{"compound": "HfO8Si2Zr", "space_group": "I-4m2", "method": "DFT (PBEsol)", "unit cell volume [Å³]": 259.4, "number of formula units Z": 2}
{"compound": "O8Si3W", "space_group": "C2", "method": "DFT (PBEsol)", "remark": "doubtful: a missing or small moment may come from starting with too little spin, or none", "unit cell volume (Z = 2) [Å³]": 393.6, "volume per atom [Å³]": 16.40}
{"compound": "CdCo2F6", "space_group": "P-31m", "method": "hybrid DFT (HSE06)", "unit cell volume (9 atoms) [Å³]": 116.8}
{"compound": "FeCo4Ni2", "space_group": "R3m", "method": "SevenNet-0 (machine-learned potential)", "unit cell volume (hexagonal axes, Z = 3) [Å³]": 218.3}
{"compound": "zinc metasilicate", "space_group": "R3m", "method": "MACE-MPA-0+D3(BJ) (machine-learned potential)", "unit cell volume (hexagonal axes, 15 atoms) [Å³]": 156.0}
{"compound": "Sc2FeCo3", "space_group": "P63/mmc", "method": "DFT (r2SCAN)", "unit cell volume [Å³]": 168.2, "number of atoms in the cell": 12, "volume per atom [Å³]": 14.02}
{"compound": "As4C6Zr9", "space_group": "R-3m", "method": "DFT (r2SCAN)", "unit cell volume (hexagonal axes) [Å³]": 883.5, "number of formula units Z": 3, "volume per atom [Å³]": 15.50}
{"compound": "MgO10Si4Sn", "space_group": "P4/ncc", "method": "DFT (r2SCAN)", "unit cell volume (Z = 4) [Å³]": 818.6, "volume per atom [Å³]": 12.79}
{"compound": "NbV6", "space_group": "R-3", "method": "DFT (r2SCAN)", "unit cell volume (hexagonal axes, 21 atoms) [Å³]": 293.3}
{"compound": "K2NaSb", "space_group": "F-43m", "method": "WC", "unit cell volume [Å³]": 519.9, "number of atoms in the cell": 16}
{"compound": "HfO6Sr2Zr", "space_group": "P4/mmm", "method": "DFT (PBE)", "unit cell volume [Å³]": 144.0, "number of atoms in the cell": 10}
{"compound": "CuHg2InTe4", "space_group": "Pmn21", "method": "r²SCAN+rVV10", "unit cell volume (16 atoms) [Å³]": 517.4}
{"compound": "Ag3Cd", "space_group": "Pm-3m", "method": "DFT (r2SCAN)", "unit cell volume [Å³]": 72.02, "number of formula units Z": 1}
{"compound": "CoI2O6", "space_group": "P21", "method": "hybrid DFT (HSE06)", "unit cell volume [Å³]": 274.2, "number of formula units Z": 2, "volume per atom [Å³]": 15.23}
{"compound": "NSSc2", "space_group": "R-3m", "method": "DFT (PBEsol)", "unit cell volume (hexagonal axes) [Å³]": 166.9, "number of atoms in the cell": 12}
{"compound": "In3Sn", "space_group": "Pm-3m", "method": "DFT (r2SCAN)", "unit cell volume [Å³]": 106.0, "number of atoms in the cell": 4}
{"compound": "ZrMo2N3", "space_group": "Cmc21", "method": "DFT (r2SCAN)", "unit cell volume (Z = 4) [Å³]": 259.1}
{"compound": "Sm2ZnBi4", "space_group": "P-4m2", "method": "r²SCAN+rVV10", "unit cell volume (7 atoms) [Å³]": 201.2}
{"compound": "B20 RuGe", "space_group": "P213", "method": "DFT (PBE)", "unit cell volume [Å³]": 117.2, "number of formula units Z": 4}
{"compound": "BiBr2Ca", "space_group": "P-3m1", "method": "r²SCAN+rVV10", "unit cell volume [Å³]": 544.0, "number of atoms in the cell": 16}
{"compound": "indium phosphide", "space_group": "P63/mmc", "method": "PBE+D3(BJ)", "unit cell volume [Å³]": 83.71, "number of formula units Z": 2, "volume per atom [Å³]": 20.93}
{"compound": "Cd3Hf2O7", "space_group": "Cmc21", "method": "DFT (r2SCAN)", "unit cell volume (48 atoms) [Å³]": 620.2}
{"compound": "Ca2CdMg2", "space_group": "I4/mmm", "method": "DFT (r2SCAN)", "unit cell volume [Å³]": 280.6, "number of atoms in the cell": 10}
{"compound": "HgPb4Te5", "space_group": "P3m1", "method": "r²SCAN+rVV10", "unit cell volume [Å³]": 347.8, "number of atoms in the cell": 10}